Q: What does DFT (r2SCAN) give for Zr4N5 (100) in I4/m?
A: The work function is 2.26 eV.

Q: What does RPA@r2SCAN give for Ca2PdPtH8 in C2/m?
A: The ΔH_mix relative to CaPtH4 (Immm) and CaPdH4 (Immm) is 0.801 meV atom⁻¹.